Formula  Symmetry  Method  Band gap pressure coefficient [meV/GPa]  Calculated band gap volume deformation potential [eV]  Calculated logarithmic volume derivative of the minimum direct bandgap [eV]  Bulk modulus B [GPa]
AgAlSeS  Cc  DFT-r2SCAN  52.0  -3.26  -3.26  62.7